Bi2CoPtO8 (Cmmm) by r2SCAN+U -> free-carrier plasma frequency 0.46 eV, rms Fermi velocity ⟨v_F²⟩^(1/2) 1.65 ×10⁵ m/s, resistivity–mean free path product (ρλ) 493 ×10⁻¹⁶ Ω m², ω_p,min 0.43 eV, maximum Drude plasma frequency 0.50 eV, product of resistivity and electron mean free path along the most favourable axis 418 ×10⁻¹⁶ Ω m²
Sc6Pt2In (Immm) by r²SCAN -> free-carrier plasma frequency 1.36 eV, rms Fermi velocity ⟨v_F²⟩^(1/2) 1.37 ×10⁵ m/s, resistivity–mean free path product (ρλ) 40.4 ×10⁻¹⁶ Ω m², ω_p,min 1.28 eV, maximum Drude plasma frequency 1.39 eV, product of resistivity and electron mean free path along the most favourable axis 38.4 ×10⁻¹⁶ Ω m²
CaMg6Zr (P4/mmm) by r²SCAN -> free-carrier plasma frequency 2.73 eV, rms Fermi velocity ⟨v_F²⟩^(1/2) 3.75 ×10⁵ m/s, resistivity–mean free path product (ρλ) 27.2 ×10⁻¹⁶ Ω m², ω_p,min 2.28 eV, maximum Drude plasma frequency 2.92 eV, product of resistivity and electron mean free path along the most favourable axis 24.1 ×10⁻¹⁶ Ω m²
SrPd4P2 (Cmmm) by r²SCAN -> free-carrier plasma frequency 3.92 eV, rms Fermi velocity ⟨v_F²⟩^(1/2) 4.72 ×10⁵ m/s, resistivity–mean free path product (ρλ) 16.9 ×10⁻¹⁶ Ω m², ω_p,min 3.73 eV, maximum Drude plasma frequency 4.02 eV, product of resistivity and electron mean free path along the most favourable axis 15.8 ×10⁻¹⁶ Ω m²
Ba2Rh2Ge (C2/c) by r²SCAN -> free-carrier plasma frequency 2.56 eV, rms Fermi velocity ⟨v_F²⟩^(1/2) 3.01 ×10⁵ m/s, resistivity–mean free path product (ρλ) 25.5 ×10⁻¹⁶ Ω m², ω_p,min 1.80 eV, maximum Drude plasma frequency 3.18 eV, product of resistivity and electron mean free path along the most favourable axis 17.7 ×10⁻¹⁶ Ω m²
Ni4Zn (R-3m) by r²SCAN -> free-carrier plasma frequency 5.02 eV, rms Fermi velocity ⟨v_F²⟩^(1/2) 3.26 ×10⁵ m/s, resistivity–mean free path product (ρλ) 7.23 ×10⁻¹⁶ Ω m², ω_p,min 3.99 eV, maximum Drude plasma frequency 5.47 eV, product of resistivity and electron mean free path along the most favourable axis 5.87 ×10⁻¹⁶ Ω m²
V2MnIr3 (Cmmm) by r²SCAN -> free-carrier plasma frequency 4.67 eV, rms Fermi velocity ⟨v_F²⟩^(1/2) 4.44 ×10⁵ m/s, resistivity–mean free path product (ρλ) 10.9 ×10⁻¹⁶ Ω m², ω_p,min 3.63 eV, maximum Drude plasma frequency 5.30 eV, product of resistivity and electron mean free path along the most favourable axis 8.58 ×10⁻¹⁶ Ω m²
Y3Ru2Ga3 (Cmcm) by r²SCAN -> free-carrier plasma frequency 2.29 eV, rms Fermi velocity ⟨v_F²⟩^(1/2) 2.73 ×10⁵ m/s, resistivity–mean free path product (ρλ) 27.3 ×10⁻¹⁶ Ω m², ω_p,min 2.08 eV, maximum Drude plasma frequency 2.42 eV, product of resistivity and electron mean free path along the most favourable axis 25.4 ×10⁻¹⁶ Ω m²
Ni7SnAs2 (I4/mmm) by r²SCAN -> free-carrier plasma frequency 3.78 eV, rms Fermi velocity ⟨v_F²⟩^(1/2) 3.74 ×10⁵ m/s, resistivity–mean free path product (ρλ) 14.1 ×10⁻¹⁶ Ω m², ω_p,min 2.74 eV, maximum Drude plasma frequency 4.20 eV, product of resistivity and electron mean free path along the most favourable axis 11.3 ×10⁻¹⁶ Ω m²
Sc2Cu2Zn3 (C2/m) by r²SCAN -> free-carrier plasma frequency 3.74 eV, rms Fermi velocity ⟨v_F²⟩^(1/2) 3.97 ×10⁵ m/s, resistivity–mean free path product (ρλ) 15.6 ×10⁻¹⁶ Ω m², ω_p,min 2.74 eV, maximum Drude plasma frequency 4.69 eV, product of resistivity and electron mean free path along the most favourable axis 11.3 ×10⁻¹⁶ Ω m²
La2RuGa12 (P4/nbm) by r²SCAN -> free-carrier plasma frequency 3.77 eV, rms Fermi velocity ⟨v_F²⟩^(1/2) 6.64 ×10⁵ m/s, resistivity–mean free path product (ρλ) 25.7 ×10⁻¹⁶ Ω m², ω_p,min 1.71 eV, maximum Drude plasma frequency 4.45 eV, product of resistivity and electron mean free path along the most favourable axis 18.8 ×10⁻¹⁶ Ω m²
YIr4Ge6 (I-42m) by r²SCAN -> free-carrier plasma frequency 2.87 eV, rms Fermi velocity ⟨v_F²⟩^(1/2) 5.31 ×10⁵ m/s, resistivity–mean free path product (ρλ) 32.8 ×10⁻¹⁶ Ω m², ω_p,min 0.87 eV, maximum Drude plasma frequency 3.47 eV, product of resistivity and electron mean free path along the most favourable axis 22.7 ×10⁻¹⁶ Ω m²
RhAgZn2 (P4/mmm) by r²SCAN -> free-carrier plasma frequency 4.92 eV, rms Fermi velocity ⟨v_F²⟩^(1/2) 8.20 ×10⁵ m/s, resistivity–mean free path product (ρλ) 17.3 ×10⁻¹⁶ Ω m², ω_p,min 4.57 eV, maximum Drude plasma frequency 5.54 eV, product of resistivity and electron mean free path along the most favourable axis 13.4 ×10⁻¹⁶ Ω m²
Y6Ni2Pd (Immm) by r²SCAN -> free-carrier plasma frequency 1.53 eV, rms Fermi velocity ⟨v_F²⟩^(1/2) 1.65 ×10⁵ m/s, resistivity–mean free path product (ρλ) 38.3 ×10⁻¹⁶ Ω m², ω_p,min 1.30 eV, maximum Drude plasma frequency 1.66 eV, product of resistivity and electron mean free path along the most favourable axis 32.4 ×10⁻¹⁶ Ω m²
NiRh4Ga3 (R-3m) by r²SCAN -> free-carrier plasma frequency 3.91 eV, rms Fermi velocity ⟨v_F²⟩^(1/2) 4.05 ×10⁵ m/s, resistivity–mean free path product (ρλ) 17.2 ×10⁻¹⁶ Ω m², ω_p,min 3.45 eV, maximum Drude plasma frequency 4.13 eV, product of resistivity and electron mean free path along the most favourable axis 14.8 ×10⁻¹⁶ Ω m²
BiCu6S6 (Cm) by r²SCAN -> free-carrier plasma frequency 2.62 eV, rms Fermi velocity ⟨v_F²⟩^(1/2) 2.91 ×10⁵ m/s, resistivity–mean free path product (ρλ) 21.7 ×10⁻¹⁶ Ω m², ω_p,min 1.53 eV, maximum Drude plasma frequency 3.45 eV, product of resistivity and electron mean free path along the most favourable axis 12.5 ×10⁻¹⁶ Ω m²
FeCo2B (Pnma) by r²SCAN -> free-carrier plasma frequency 3.27 eV, rms Fermi velocity ⟨v_F²⟩^(1/2) 2.57 ×10⁵ m/s, resistivity–mean free path product (ρλ) 15.7 ×10⁻¹⁶ Ω m², ω_p,min 2.70 eV, maximum Drude plasma frequency 3.57 eV, product of resistivity and electron mean free path along the most favourable axis 12.7 ×10⁻¹⁶ Ω m²
Pd8ZnSi2 (C2/m) by r²SCAN -> free-carrier plasma frequency 4.75 eV, rms Fermi velocity ⟨v_F²⟩^(1/2) 5.78 ×10⁵ m/s, resistivity–mean free path product (ρλ) 13.3 ×10⁻¹⁶ Ω m², ω_p,min 4.55 eV, maximum Drude plasma frequency 4.89 eV, product of resistivity and electron mean free path along the most favourable axis 12.8 ×10⁻¹⁶ Ω m²
Rh2FeSi (P4/mmm) by r²SCAN -> free-carrier plasma frequency 5.75 eV, rms Fermi velocity ⟨v_F²⟩^(1/2) 6.20 ×10⁵ m/s, resistivity–mean free path product (ρλ) 10.6 ×10⁻¹⁶ Ω m², ω_p,min 5.39 eV, maximum Drude plasma frequency 6.40 eV, product of resistivity and electron mean free path along the most favourable axis 9.28 ×10⁻¹⁶ Ω m²
SrRh6Se8 (R-3) by r²SCAN -> free-carrier plasma frequency 1.50 eV, rms Fermi velocity ⟨v_F²⟩^(1/2) 2.10 ×10⁵ m/s, resistivity–mean free path product (ρλ) 49.4 ×10⁻¹⁶ Ω m², ω_p,min 1.19 eV, maximum Drude plasma frequency 1.63 eV, product of resistivity and electron mean free path along the most favourable axis 43.9 ×10⁻¹⁶ Ω m²
PdPtAuZn (P4mm) by r²SCAN -> free-carrier plasma frequency 6.91 eV, rms Fermi velocity ⟨v_F²⟩^(1/2) 9.52 ×10⁵ m/s, resistivity–mean free path product (ρλ) 10.2 ×10⁻¹⁶ Ω m², ω_p,min 6.82 eV, maximum Drude plasma frequency 6.96 eV, product of resistivity and electron mean free path along the most favourable axis 9.90 ×10⁻¹⁶ Ω m²
Ba5Au2Ga2 (Cmce) by r²SCAN -> free-carrier plasma frequency 1.52 eV, rms Fermi velocity ⟨v_F²⟩^(1/2) 2.01 ×10⁵ m/s, resistivity–mean free path product (ρλ) 46.6 ×10⁻¹⁶ Ω m², ω_p,min 1.43 eV, maximum Drude plasma frequency 1.59 eV, product of resistivity and electron mean free path along the most favourable axis 43.5 ×10⁻¹⁶ Ω m²
MgNbMn4 (F-43m) by r²SCAN -> free-carrier plasma frequency 2.32 eV, rms Fermi velocity ⟨v_F²⟩^(1/2) 2.33 ×10⁵ m/s, resistivity–mean free path product (ρλ) 23.2 ×10⁻¹⁶ Ω m²
Ca2Mn2C2N (C2/m) by r²SCAN -> free-carrier plasma frequency 2.59 eV, rms Fermi velocity ⟨v_F²⟩^(1/2) 3.90 ×10⁵ m/s, resistivity–mean free path product (ρλ) 31.2 ×10⁻¹⁶ Ω m², ω_p,min 0.83 eV, maximum Drude plasma frequency 4.24 eV, product of resistivity and electron mean free path along the most favourable axis 12.5 ×10⁻¹⁶ Ω m²
LaRh2GaAs (P4/nmm) by r²SCAN -> free-carrier plasma frequency 3.89 eV, rms Fermi velocity ⟨v_F²⟩^(1/2) 3.72 ×10⁵ m/s, resistivity–mean free path product (ρλ) 13.3 ×10⁻¹⁶ Ω m², ω_p,min 3.51 eV, maximum Drude plasma frequency 4.06 eV, product of resistivity and electron mean free path along the most favourable axis 12.0 ×10⁻¹⁶ Ω m²
PrNiZn (P-62m) by r²SCAN -> free-carrier plasma frequency 3.56 eV, rms Fermi velocity ⟨v_F²⟩^(1/2) 3.67 ×10⁵ m/s, resistivity–mean free path product (ρλ) 15.6 ×10⁻¹⁶ Ω m², ω_p,min 3.01 eV, maximum Drude plasma frequency 4.46 eV, product of resistivity and electron mean free path along the most favourable axis 9.99 ×10⁻¹⁶ Ω m²
V2Mo3Cr2 (C2/m) by r²SCAN -> free-carrier plasma frequency 4.62 eV, rms Fermi velocity ⟨v_F²⟩^(1/2) 5.58 ×10⁵ m/s, resistivity–mean free path product (ρλ) 13.5 ×10⁻¹⁶ Ω m², ω_p,min 3.58 eV, maximum Drude plasma frequency 5.50 eV, product of resistivity and electron mean free path along the most favourable axis 9.63 ×10⁻¹⁶ Ω m²
Li2NiRh2O6 (C2/m) by r2SCAN+U -> free-carrier plasma frequency 0.88 eV, rms Fermi velocity ⟨v_F²⟩^(1/2) 1.03 ×10⁵ m/s, resistivity–mean free path product (ρλ) 71.8 ×10⁻¹⁶ Ω m², ω_p,min 0.56 eV, maximum Drude plasma frequency 1.15 eV, product of resistivity and electron mean free path along the most favourable axis 48.5 ×10⁻¹⁶ Ω m²
Mg13Ag2 (P-1) by r²SCAN -> free-carrier plasma frequency 6.23 eV, rms Fermi velocity ⟨v_F²⟩^(1/2) 9.72 ×10⁵ m/s, resistivity–mean free path product (ρλ) 13.0 ×10⁻¹⁶ Ω m², ω_p,min 5.81 eV, maximum Drude plasma frequency 6.54 eV, product of resistivity and electron mean free path along the most favourable axis 12.0 ×10⁻¹⁶ Ω m²
La3PdSi3 (Imm2) by r²SCAN -> free-carrier plasma frequency 1.85 eV, rms Fermi velocity ⟨v_F²⟩^(1/2) 2.53 ×10⁵ m/s, resistivity–mean free path product (ρλ) 41.1 ×10⁻¹⁶ Ω m², ω_p,min 0.83 eV, maximum Drude plasma frequency 2.43 eV, product of resistivity and electron mean free path along the most favourable axis 26.1 ×10⁻¹⁶ Ω m²
Mn2Pd9Bi (P4/mmm) by r²SCAN -> free-carrier plasma frequency 3.55 eV, rms Fermi velocity ⟨v_F²⟩^(1/2) 3.53 ×10⁵ m/s, resistivity–mean free path product (ρλ) 16.4 ×10⁻¹⁶ Ω m², ω_p,min 3.40 eV, maximum Drude plasma frequency 3.62 eV, product of resistivity and electron mean free path along the most favourable axis 15.7 ×10⁻¹⁶ Ω m²
Zr5Ge3O (P6_3/mcm) by r²SCAN -> free-carrier plasma frequency 2.99 eV, rms Fermi velocity ⟨v_F²⟩^(1/2) 3.52 ×10⁵ m/s, resistivity–mean free path product (ρλ) 22.5 ×10⁻¹⁶ Ω m², ω_p,min 2.38 eV, maximum Drude plasma frequency 3.94 eV, product of resistivity and electron mean free path along the most favourable axis 14.5 ×10⁻¹⁶ Ω m²